Simulation summary

DFT-r2SCAN predicts that tetragonal zircon BiVO4 in I41/amd, No. 141 has an electron eff. mass (ab plane) of 5.9 m₀ and an effective mass of electrons along the crystallographic c axis of 0.56 m₀.